When Y2NiIr3P4 (P-4m2) is calculated with r2SCAN, the minimum Ir–P interatomic distance is 2.32 Å, the minimum Ni–P interatomic distance is 2.40 Å and the minimum Y–P interatomic distance is 3.09 Å.

We ran HSE06 on the point defect O_i in SnNb2O6 (C2/c) (remark: further charges may be stable) and found that its (0/2-) CTL above the VBM is 1.58 eV and its (0/2-) CTL below the CBM is 0.92 eV.